BaCaLaSbO6 [P-1]
functional: r²SCAN
mean electron mass: 0.71 m_e

La4Cu6MnS10 [P-1]
functional: r²SCAN
mean electron mass: 5.80 m_e

CuY3N2S2 [P-4m2]
functional: LAK
mean electron mass: 2.52 m_e

Li2TiN2 [P-3m1]
functional: r²SCAN
mean electron mass: 0.88 m_e

rhombohedral bismuth ferrite [R3c], -1% biaxial strain in the (11-20) plane
functional: HSE06
mean electron mass: 1.88 m_e

RbCoNpN3 [P-1]
functional: r²SCAN
mean electron mass: 1.20 m_e

ZnPSe2S [P-1]
functional: PBEsol+D3(BJ)
mean electron mass: 0.20 m_e

beta-cristobalite SiO2 [I-42d], +2.4% biaxial strain in the (100) plane, other dimensions held
functional: optB88-vdW
mean electron mass: 0.58 m_e
expt.: SiO2 (amorphous): electron mass 0.5 m_e (film, tunnelling effective mass, thermally grown thin oxide, Fowler-Nordheim tunnelling)

CsRbCdNiF6 [F-43m]
functional: r²SCAN
remark: not the ground state
mean electron mass: 1.38 m_e

SrBi15Ti12O48 [P1]
functional: r²SCAN
mean electron mass: 3.90 m_e

Tl3Pb2PaS6 [C2/m]
functional: r2SCAN+rVV10
mean electron mass: 23.00 m_e

In2Se5S [P1]
functional: HSE06+D3(BJ)
mean electron mass: 0.28 m_e

Rb3Ce2ScTe6 [C2/m]
functional: r2SCAN+rVV10
mean electron mass: 5.20 m_e

C13H10CrO5 [P-1]
functional: r2SCAN+rVV10
mean electron mass: 20.00 m_e

Sr2HfPbO6 [R3]
functional: LDA
mean electron mass: 0.50 m_e

CsKSn2As2 [P3m1]
functional: HSE06
mean electron mass: 0.12 m_e

RbLiOsBr6 [P312]
functional: r2SCAN+rVV10
mean electron mass: 11.00 m_e

Ca5Si2Te2 [Cmce]
functional: r2SCAN+rVV10
mean electron mass: 0.94 m_e

Pd2HfF8 [C2/m]
functional: r²SCAN
mean electron mass: 7.30 m_e

CuSnSbO6 [P42nm]
functional: r²SCAN
mean electron mass: 5.90 m_e

SrCa3Br8 [R-3m]
functional: r2SCAN+rVV10
mean electron mass: 0.84 m_e

Ca2SnS4 [Pbam]
functional: r²SCAN
mean electron mass: 0.36 m_e

C17H11Cl2N3Zn [P-1]
functional: r2SCAN+rVV10
mean electron mass: 2.20 m_e

Cs2ZnS2 [Ibam], on the lattice of Rb2ZnS2
functional: PBEsol
mean electron mass: 0.57 m_e

NaAgF2 [P63/mmc]
functional: TASK
mean electron mass: 0.72 m_e

C9H11IO3 [P-1]
functional: r2SCAN+rVV10
mean electron mass: 4.40 m_e

Li3OI [Pm-3m]
functional: OFR2
mean electron mass: 0.34 m_e

NaLi2Sb [R3m]
functional: LDA
mean electron mass: 0.14 m_e

Al5P4As [R3m]
functional: LDA
mean electron mass: 0.31 m_e

tetragonal strontium hafnate [I4/mcm], +0.75% uniaxial strain along [110]
functional: r²SCAN
mean electron mass: 0.61 m_e

Mg2CdSnO4 [Imm2]
functional: r²SCAN
remark: doubtful
mean electron mass: 0.86 m_e

CsBaCr3F12 [C2/c]
functional: r2SCAN+U
mean electron mass: 20.00 m_e